compound & space group & theory & small-sphere absorption in water over the 400–700 nm range [μm²/μm³] & small-sphere absorption in water over the 700–1350 nm range [μm²/μm³] \\
\hline
tetragonal AlCuSrGe$_2$ & I$\bar{4}$m2 & r2SCAN & 10 & 6.1 \\
monoclinic Ga$_4$Pd$_2$Zr$_3$ & C2/m & r2SCAN & 14 & 4.8 \\
orthorhombic PtBa$_4$Si$_3$ & Pmm2 & r2SCAN & 16 & 7.1 \\
hexagonal Pd$_3$Ti & P6$_3$/mmc & r2SCAN & 7.9 & 2.1 \\
orthorhombic Ni$_2$Ca$_3$Ge$_3$ & Cmcm & r2SCAN & 22 & 7.3 \\
Hf3Te2 & I4/mmm & r2SCAN+rVV10 & 9.7 & 6.0 \\
Ca2Pd3Al4Si & P-4m2 & r2SCAN & 26 & 4.6 \\
cubic Rh$_5$GaS$_8$ & F$\bar{4}$3m & r2SCAN & 14 & 3.5 \\
orthorhombic Ga$_2$InSr & Pnma & r2SCAN & 12 & 4.4 \\
YPd6Si4 & P-6m2 & r2SCAN & 17 & 6.1 \\
tetragonal Pt$_3$ScSr$_2$Ge$_4$ & P$\bar{4}$m2 & r2SCAN & 22 & 7.6 \\
tetragonal Y$_3$P$_2$Se & I4/mmm & r2SCAN & 9.8 & 19 \\
trigonal Ga$_2$Ir$_2$MgSr & P$\bar{3}$m1 & r2SCAN & 22 & 4.5 \\
orthorhombic ZnRuNiHf & Pmmm & r2SCAN & 12 & 3.5 \\
hexagonal Sn$_2$Ni$_3$Ba & P6$_3$/mmc & r2SCAN & 24 & 8.4 \\
cubic Al$_{28}$Ta & I$\bar{4}$3m & r2SCAN & 3.5 & 0.96 \\
orthorhombic Al$_2$NiLa & Cmcm & r2SCAN & 18 & 5.2 \\
tetragonal SnAu$_2$MgBa & I$\bar{4}$m2 & r2SCAN & 20 & 5.3 \\
hexagonal Pd$_4$SrBaSi$_2$ & P$\bar{6}$m2 & r2SCAN & 34 & 2.9 \\
Mg5Au6 & Immm & r2SCAN & 9.4 & 2.4 \\
orthorhombic Al$_3$Zn$_3$Sc$_2$ & Amm2 & r2SCAN & 15 & 4.4 \\
hexagonal Bi$_2$Sn$_6$Pd & P$\bar{6}$2m & r2SCAN+rVV10 & 7.9 & 2.1 \\
Y2RuCu & P4/mmm & r2SCAN & 22 & 5.4 \\
orthorhombic RhRuY$_2$Ge$_2$ & Pmc2$_1$ & r2SCAN & 15 & 5.7 \\